Calculated properties

r2SCAN+rVV10 predicts that Y₈GaTe₄Se₃ (R3̄m, #166) has a ΔE_hull of 13 meV/atom, a cohesive energy of the solid of 5.19 eV atom⁻¹, a N(E_F) of 0.29 per eV per atom, an unrenormalized Sommerfeld coefficient γ_0 of 11.0 mJ/(mol K²), a crystallographic density D_x of 5.96 g/cm3 and a formation energy per atom including spin-orbit coupling of -1.688 eV atom⁻¹.

r2SCAN meta-GGA predicts that LiSmGe (P6̄2m, #189) has a ΔE_hull of 0.0 meV/atom, a N(E_F) of 0.03 per eV per atom, an unrenormalized Sommerfeld coefficient γ_0 of 0.21 mJ/(mol K²) and a crystallographic density D_x of 5.91 g/cm3.